Calculations on Cr47SiC48 (P-62m) with DFT-PBEsol yield a cell volume V (96 atoms) of 773.8 Å³ and a volume per atom of 8.060 Å³.
Calculations on Ca5Pb3 (P63/mcm) with DFT-r2SCAN yield a cell volume V (Z = 2) of 530.7 Å³ and a volume per atom of 33.17 Å³.
Calculations on Mg2Ir5PtB2 (P4/mbm) with DFT-r2SCAN yield a cell volume V (20 atoms) of 267.8 Å³.
Calculations on Be2TeO (Cm) with DFT (LDA) yield a cell volume V (Z = 6) of 380.4 Å³.
With MACE-MPA-0 (machine-learned potential), we obtain for La2Co2PbGe3Si2 (Iba2) a cell volume V of 781.2 Å³ and a number of atoms in the cell of 40.
With DFT-r2SCAN, we obtain for UCo4Sn (F-43m) a cell volume V of 326.8 Å³ and a number of atoms in the cell of 24.
With r2SCAN-L, we obtain for LaTiP2 (R-3m) a cell volume V (hexagonal axes, 12 atoms) of 247.4 Å³.
With MACE-MPA-0 (machine-learned potential), we obtain for La2Ni4ZnGa3 (P-4m2) a cell volume V (Z = 1) of 178.0 Å³.
Calculations on In4GaSb5 (Imm2) with SOGGA11 yield a cell volume V of 687.3 Å³ and a number of formula units Z of 2.
Calculations on CaNiCoC2 (I-4m2) with DFT-HSE06 yield a cell volume V of 113.5 Å³ and a number of formula units Z of 2.
With r2SCAN+U, we obtain for ZrV2O6 (C2/c) a cell volume V (36 atoms) of 379.4 Å³.
With DFT-PBE, we obtain for FeSi-type CoSi a cell volume V of 86.82 Å³ and a number of atoms in the cell of 8.
With DFT-r2SCAN, we obtain for ZnIn2 (Fm-3m) a cell volume V of 280.0 Å³, a number of atoms in the cell of 12 and a volume per atom of 23.33 Å³.
Calculations on 2H-Ag with DFT-r2SCAN yield a cell volume V (2 atoms) of 34.64 Å³ and a volume per atom of 17.32 Å³.
Calculations on TaVAu10 (Imm2) with PET-OMat-S (machine-learned potential) (remark: not the ground state) yield a cell volume V (24 atoms) of 419.2 Å³.
With DFT-PBE, we obtain for CsCl-type RhAl a cell volume V of 27.07 Å³, a number of formula units Z of 1 and a volume per atom of 13.53 Å³.
Calculations on BaCu2Se2 (Pnma) with DFT-HSE06 yield a cell volume V of 440.3 Å³ and a number of formula units Z of 4.
Calculations on MgInF5 (Immm) with PET-MAD-S 1.6 (machine-learned potential) yield a cell volume V (Z = 2) of 191.0 Å³.
Calculations on BeO (F-43m) with DFT (LDA) yield a cell volume V (Z = 4) of 54.12 Å³ and a volume per atom of 6.765 Å³.
With DFT-r2SCAN, we obtain for Ca2TiRuO6 (P21/c) a cell volume V (Z = 2) of 224.8 Å³.
With AM05, we obtain for YAgS2 (P2/m) a cell volume V (Z = 2) of 179.8 Å³.
Calculations on Ag2BiSbTe4 (P2/m) with r2SCAN+rVV10 yield a cell volume V of 227.7 Å³ and a number of atoms in the cell of 8.
Calculations on AuInS2 (P42/m) with DFT-PBEsol (remark: doubtful: it relaxed to a cell whose proportions differ from the given one's by over 8%) yield a cell volume V of 230.7 Å³ and a number of atoms in the cell of 8.
Calculations on LaAuAl3 (I4mm) with DFT-PBE yield a cell volume V of 210.6 Å³ and a number of formula units Z of 2.
With DFT-PBEsol, we obtain for VSi (Cmmm) a cell volume V of 50.47 Å³ and a number of atoms in the cell of 4.
Calculations on Ba2SrPbSn4O12 (I4/mmm) with DFT-r2SCAN yield a cell volume V of 553.3 Å³ and a number of formula units Z of 2.
With DFT-PBEsol, we obtain for Zr6PdBi2 (P-62m) a cell volume V (9 atoms) of 198.6 Å³ and a volume per atom of 22.07 Å³.
Calculations on Fe4Ni (I4/m) with MACE-MPA-0 (machine-learned potential) yield a cell volume V of 117.7 Å³, a number of atoms in the cell of 10 and a volume per atom of 11.77 Å³.
Calculations on Mg3TcN4 (P-1) with DFT-r2SCAN yield a cell volume V (Z = 2) of 161.4 Å³.
Calculations on Pb2ScNbO6 (Amm2) with DFT-PBEsol yield a cell volume V of 274.1 Å³ and a number of atoms in the cell of 20.
Calculations on Sr2NiRh3Sn4 (P-4m2) with DFT-r2SCAN yield a cell volume V (Z = 1) of 220.3 Å³.
With DFT-r2SCAN, we obtain for Sr3Zn3Ga8 (Immm) a cell volume V (28 atoms) of 572.6 Å³.